Calculated properties

Within r2SCAN+rVV10, Cs$_{3}$Pb$_{2}$CdBr$_{9}$ (P$\bar{3}$m1, No. 164) is found to have an atomic volume of 38.0 Å³ per atom. Within r2SCAN+rVV10, Cs$_{2}$Sc$_{2}$Sb$_{2}$S (I4/mmm, No. 139) is found to have a Sb 5p electron count per atom (filled states) of 4.3, an antimony 5p band centre (filled states only, Fermi level at zero) of -1.61 eV, a S 3p electron count per atom (filled states) of 4.8 and a sulfur 3p band centre (filled states only, Fermi level at zero) of -4.58 eV.